First-principles data

F-43m InSb(110)/Pnma LaGaO3(100) interface by r²SCAN+rVV10 → work of separation 0.714 J/m², shortest distance across 2.12 Å, interface dipole 0.374 eV
HgSnAs2 (No. 122) by DFT-LDA → lowest optical phonon at the zone centre (negative if imaginary) 24.92 cm⁻¹
Ag2MgSiS4 (No. 82), Mg_{Si} by r²SCAN with HSE06 band edges → unpaired electrons (charge 0) 2, unpaired electrons (charge -1) 1, unpaired electrons (charge -2) 0.00
NaAs (No. 14) by r²SCAN shifted to the HSE06 gap → refractive index at 589 nm (at 18° from c) 3.37, refractive index at 589 nm (at 45° from a) 3.47, refractive index at 589 nm (along b) 3.84
RhPdZn6 (P4/mmm) by DFT (r2SCAN) → permittivity at 633 nm (ε1) -8.3, permittivity at 633 nm (ε2) 5.9
baddeleyite (ZrO2), Ta_{i} by hybrid DFT (HSE06) (remark: further charges may be stable) → zero phonon line (electron capture at charge +5) 3.02 eV, relaxation energy (electron capture at charge +5) 1.01 eV, mean phonon energy (electron capture at charge +5) 73 meV, lower bound on the Huang Rhys factor (electron capture at charge +5) 13.8, classical barrier to nonradiative capture (electron capture at charge +5) 1.00 eV, emission peak if radiative (electron capture at charge +5) 2.01 eV
TiFe2B4 (No. 71) by DFT (r2SCAN) → magnetisation 0.89 T, spin polarisation at Fermi level -10 %
SrY3Zn2 (P4/mmm) by revTPSS → computed band gap 0.00 eV